Simulation summary

We ran r2SCAN+rVV10 on indium(III) antimonide (space group P42/mnm) and found that its total magnetic moment is 0.00 μB per formula unit.